Computed values

Compound & Space group & Case & Functional & Remark & Result \\
\hline
monoclinic Ac2InMnO6 & C2/m, #12 & - & r2SCAN+U & - & number of electrons in occupied 3d states per Mn atom 4.9; mean energy of the filled manganese 3d states measured from the valence band edge -4.06 eV; number of electrons in occupied 5s states per In atom 0.5; mean energy of the filled indium 5s states measured from the valence band edge -6.47 eV; number of electrons in occupied 5p states per In atom 0.6; mean energy of the filled indium 5p states measured from the valence band edge -4.59 eV \\
Zr2Nb & C2/m & - & r2SCAN & - & elastic tensor component C11 148 GPa; elastic tensor component C12 90.3 GPa; elastic tensor component C13 86.6 GPa; elastic tensor component C22 146 GPa; elastic tensor component C23 75.1 GPa; elastic tensor component C33 155 GPa \\
interstitial hydrogen segregated at the TiN(111)/Si(111) interface & - & at a coverage of 1.95 × 10¹⁴ atoms cm⁻² & HSE06 & another sort of site lies lower; the contact is strongly strained; an idealized interface; the same calculation in r2SCAN failed its lab check & relative energy of an interstitial in bulk silicon (main interface site as zero) 2.40 eV; ΔE (interface interstitial minus main interface site) 0.00 eV; interfacial substitutional (Si site) energy offset from the main interface site -0.18 eV; E(interstitial in TiN bulk) − E(main interface site) 3.27 eV \\
tetragonal Cr3Ni12Zn & P4/mmm, #123 & - & r2SCAN & - & density of states at the Fermi energy 0.94 per eV per atom \\
SnTe2 & P-3m1 & - & optB88-vdW & - & computed energy gap 0.00 eV \\
W3Pd13 & Amm2 & Nb substituting for W (next to 11 Pd and 1 W), 1 in 6 & PBEsol & - & DOS within ~0.4 eV of E_F 0.758 states/eV per atom \\
orthorhombic CaMgO2 & Pmmn, #59 & - & PBEsol & - & E_form -2.85 eV atom⁻¹ \\
tetragonal Al9Fe4Si6Tb & P4_2/nmc, #137 & - & r2SCAN & - & lightness in the CIE L*a*b* color space 79; a* 0.00; CIELAB yellow-blue coordinate b* 2; C* value in CIELAB color space 2 \\